First-principles data

Crystal, Space group, Theory, Bulk modulus K [GPa]
cubic intermetallic LiVCo₂, #225, r2SCAN, 129
tetragonal intermetallic Sr₅In₂Bi, #140, r2SCAN, 25